Calculated properties

[r2SCAN+rVV10] Al(001)/AlN(11−20) interface: interface distance d_int = 2.02 Å